{"compound": "Rb2TlInBr4", "space_group": "P2/m", "system": "on the lattice of K2TlInBr4", "method": "r²SCAN", "lowest optical phonon at the zone centre (negative if imaginary) [cm⁻¹]": 11.62, "mean electronic relative permittivity": 3.474, "long-wavelength refractive index (mean over directions)": 1.864}
{"compound": "VCu3", "space_group": "Pm-3m", "method": "WC", "lowest optical phonon at the zone centre (negative if imaginary) [cm⁻¹]": 170.4}
{"compound": "GaCa₂Se₄", "space_group": "P2₁/c", "system": "constrained to the Ba₂GaSe₄ lattice", "method": "GGA-PBEsol", "lowest optical phonon at the zone centre (negative if imaginary) [cm⁻¹]": 18.69}
{"compound": "Cd₅SSe₃Te", "space_group": "I4mm", "method": "PET-OMAD-S (machine-learned potential)", "lowest optical phonon at the zone centre (negative if imaginary) [cm⁻¹]": 15.82}
{"compound": "Be2CdZn2S5", "space_group": "R3m", "system": "+3% biaxial strain in the (11-20) plane", "method": "HSE", "lowest optical phonon at the zone centre (negative if imaginary) [cm⁻¹]": 45.67}
{"compound": "SrSi4O9", "space_group": "C2", "method": "MACE-MPA-0 (machine-learned potential)", "lowest optical phonon at the zone centre (negative if imaginary) [cm⁻¹]": 70.30}
{"compound": "Ti3AlC", "space_group": "Pm-3m", "method": "DFT-LDA", "lowest optical phonon at the zone centre (negative if imaginary) [cm⁻¹]": 226.5}
{"compound": "In₂ScYN₄", "space_group": "P4/mmm", "method": "optB86b-vdW", "remark": "doubtful", "lowest optical phonon at the zone centre (negative if imaginary) [cm⁻¹]": -83.32}
{"compound": "Ga₂ZnAg", "space_group": "Cmcm", "method": "GGA-PBEsol", "lowest optical phonon at the zone centre (negative if imaginary) [cm⁻¹]": 40.76}
{"compound": "AgSnP", "space_group": "R3m", "method": "r²SCAN", "lowest optical phonon at the zone centre (negative if imaginary) [cm⁻¹]": 57.48}
{"compound": "NbIn₃Te₂", "space_group": "I4/mmm", "method": "r²SCAN", "lowest optical phonon at the zone centre (negative if imaginary) [cm⁻¹]": -75.19}
{"compound": "Cs4BaSr3Bi4", "space_group": "I-42m", "system": "+1.6% biaxial strain in the (001) plane, other dimensions held", "method": "GGA-PBEsol", "lowest optical phonon at the zone centre (negative if imaginary) [cm⁻¹]": 22.09}